Simulation summary

At the r2SCAN, an upper bound level, Li2Al4NbVN8 in P21 shows a ferroelectric double-well depth of 54.7 meV per atom.